Computed values

Q: What does DFT (r2SCAN) give for a cubic TiS₂(1 1 0) slab [#227] (top layer half a plane of TiS₂, then TiS₂)?
A: The azimuthally averaged tensile surface stress is -0.1 N/m.

Task: estimate the r²SCAN+rVV10 result for an ordered In₀.₂₅Ga₀.₇₅Sb(1 0 0) slab [#215] (top layer half a plane of Ga, then 2 Sb).
Answer: azimuthally averaged tensile surface stress 0.3 N/m

Task: estimate the DFT (r2SCAN) result for a PdAsSe(2 1 0) slab [#198] (top layer As, then As and 2 Pd).
Answer: azimuthally averaged tensile surface stress 1.4 N/m

Q: What does DFT (r2SCAN) give for a La₃Mn₄Sn₄(0 0 1) slab [#71] (top layer half a plane of LaSn₂, then La)?
A: The azimuthally averaged tensile surface stress is 0.9 N/m.

Q: What does DFT (r2SCAN) give for a Hf₂NiP(1 0 -1) slab [#11] (top layer NiP, then 2 Hf)?
A: The azimuthally averaged tensile surface stress is 1.9 N/m.

Q: What does r²SCAN+rVV10 give for the (10-11) surface of rhombohedral Bi [R-3m] (ending in Bi over Bi)?
A: The azimuthally averaged tensile surface stress is 2.0 N/m.

Q: What does r²SCAN+rVV10 give for a C₂H₃CuN₄S(1 0 1) slab [#14] (top layer H (out of NH), then H (out of NH), C (out of CHS), HS (out of CHS), N (out of NH), CuCN, N, N (out of NH) and NH)?
A: The azimuthally averaged tensile surface stress is 0.0 N/m.

Q: What does r²SCAN+rVV10 give for the (001) surface of Tb6IrBr10 [P-1] (ending in Br over Br and Br)?
A: The azimuthally averaged tensile surface stress is 0.1 N/m.